CsLi3Pt6 (P-62m) by r2SCAN -> total spin moment 0.00 μB/formula unit
Ta3VSe8 (R-3m) by r2SCAN+rVV10 -> total spin moment 0.00 μB/formula unit
Y2OS2 (P21/c) by PBE -> total spin moment 0.00 μB/formula unit
Zr3Fe8Al (P3m1) by r2SCAN -> total spin moment 14.92 μB/formula unit
TlOsO3 (P-31c) by r2SCAN -> total spin moment 0.00 μB/formula unit
Mg2Al2S5 (P-3m1) by r2SCAN+rVV10 -> total spin moment 0.00 μB/formula unit
Fe3NiP2 (Pmn21) by r2SCAN -> total spin moment 4.18 μB/formula unit
TaW2GeSi5 (I4mm) by r2SCAN -> total spin moment 0.00 μB/formula unit
Ag4Bi2O5 (Pnna) by r2SCAN -> total spin moment 0.00 μB/formula unit
ZrVGe (I4/mmm) by r2SCAN+rVV10 -> total spin moment 0.00 μB/formula unit
TiCuAg (I4mm) by LAK (remark: another spin order may be lower) -> total spin moment 0.62 μB/formula unit
TmHf4Ni5 (Amm2) by r2SCAN (remark: 4f moments left out) -> total spin moment 0.00 μB/formula unit
LiBaVO4 (C2/m) by r2SCAN -> total spin moment 0.00 μB/formula unit
NpF4 (I41/amd) by PBEsol+SOC (remark: another spin order may be lower) -> total spin moment 2.65 μB/formula unit
CaAu(BF4)F6 (R-3) by r2SCAN+rVV10 -> total spin moment 0.00 μB/formula unit
BaSn2I6 (P-31m) by r2SCAN+rVV10 -> total spin moment 0.00 μB/formula unit
Zr3Mn (Immm) by r2SCAN -> total spin moment 0.00 μB/formula unit
MnFeCo3Ni3 (P4mm) by PBE (remark: another spin order may be lower) -> total spin moment 10.87 μB/formula unit
Mn5Fe2Pt3 (P4/mmm) by HSE06 (remark: another spin order may be lower) -> total spin moment 21.03 μB/formula unit
Fe5Ga (P4/mmm) by r2SCAN+rVV10 (remark: another spin order may be lower) -> total spin moment 12.84 μB/formula unit
MnFe3Al (P21/c) by r2SCAN -> total spin moment 10.83 μB/formula unit
GaHf2AsTe2 (P-4m2) by r2SCAN+rVV10 -> total spin moment 0.00 μB/formula unit
perovskite PbRuO3 (Pnma) by r2SCAN -> total spin moment 2.0 μB/formula unit
Sr6P3N (Ia-3) by r2SCAN -> total spin moment 0.00 μB/formula unit
ScTe2 (P-3m1) by r2SCAN+D4 -> total spin moment 0.00 μB/formula unit
Cu2Ti3Sb(PO4)6 (R3) by r2SCAN+U -> total spin moment 1.00 μB/formula unit
BaEuCu2Se2F2 (P4mm) by WC -> total spin moment 7.00 μB/formula unit
Zr4CrC2N3 (I4/mmm) by r2SCAN (remark: another spin order may be lower) -> total spin moment 2.80 μB/formula unit
V2PAsS6 (Cm) by r2SCAN (remark: another spin order may be lower) -> total spin moment 4.0 μB/formula unit
Mg2(SO4)S (I-42d) by r2SCAN+rVV10 -> total spin moment 0.00 μB/formula unit
PbHg2I3Cl3 (R3) by r2SCAN+rVV10 -> total spin moment 0.00 μB/formula unit
W9B4P4 (P-4m2) by r2SCAN -> total spin moment 0.00 μB/formula unit